formula & space group & method & result \\
\hline
L12 Zn$_3$Nb & Pm-3m, cubic & r2SCAN & heat capacity at 50 K and constant volume 24.4 J/(mol K); heat capacity at 100 K and constant volume 63.6 J/(mol K); heat capacity at 200 K and constant volume 88.0 J/(mol K); heat capacity at 298 K and constant volume 94.4 J/(mol K); heat capacity at 600 K and constant volume 98.4 J/(mol K); heat capacity at 1000 K and constant volume 99.2 J/(mol K) \\
monoclinic Pa$_2$LiO$_5$ & C2/c, monoclinic & r2SCAN & E_above_hull 55 meV/atom; cohesion energy 7.08 eV atom⁻¹; total density of states (TDOS) at E$_F$ 0.26 per eV per atom; unenhanced Sommerfeld coefficient γ 4.88 mJ/(mol K²); density 9.56 g/cm^3; formation energy E$_f$ calculated with spin–orbit coupling (SOC) -3.534 eV atom⁻¹ \\